Computed values

Compound & Symmetry & Functional & Result \\
\hline
Mg₃P₂O₈ & Cmce & PET-OMat-S (machine-learned potential) & cell volume V 530.1 Å³; number of atoms in the cell 52 \\
ZrGeO4 & I41/a & r2SCAN+D4 & cell volume 250.1 Å³; number of formula units Z 4 \\